{"formula": "carbon-doped Al30Ga16B2N48 subjected to −2% strain", "xc": "HSE (32% exact exchange)", "ΔE_mix (unstrained binary reference) [meV per cation]": 128}
{"formula": "selenium-doped Al32Ga16N48 subjected to +1.3% strain", "xc": "HSE (32% exact exchange)", "ΔE_mix (unstrained binary reference) [meV per cation]": 9}